Simulation summary

## PrTeCl (space group P4/nmm)
r2SCAN+rVV10 results
density of states effective mass for electrons: 0.42 m_0
Nc at room temperature: 6.8e+18 cm⁻³
splitting between the lowest and second-lowest conduction bands: 1.37 eV
hole effective mass: 0.42 m_0
hole density-of-states effective mass: 1.1 m_0
effective density of states for holes at room temperature: 2.9e+19 cm⁻³

## CrGeTe₃ (space group #148)
r2SCAN+rVV10 results
density of states effective mass for electrons: 0.94 m_0
Nc at room temperature: 2.3e+19 cm⁻³
energy offset of the next same-spin conduction band: 0.54 eV
energy distance to the bottom of the conduction band of opposite spin: 0.17 eV
hole effective mass: 0.63 m_0
hole density-of-states effective mass: 1.8 m_0

## SrPdCr₂O₈ (space group #147)
r²SCAN results
density of states effective mass for electrons: 11 m_0
Nc at room temperature: 8.7e+20 cm⁻³
energy offset of the next same-spin conduction band: 0.03 eV
energy distance to the bottom of the conduction band of opposite spin: 0.51 eV
hole effective mass: 4.9 m_0
hole density-of-states effective mass: 5.6 m_0

## CsK₂AgBr₄ (space group #63)
r2SCAN+rVV10 results
density of states effective mass for electrons: 0.44 m_0
Nc at room temperature: 7.4e+18 cm⁻³
splitting between the lowest and second-lowest conduction bands: 0.33 eV
hole effective mass: 3.0 m_0
hole density-of-states effective mass: 4.8 m_0
effective density of states for holes at room temperature: 2.6e+20 cm⁻³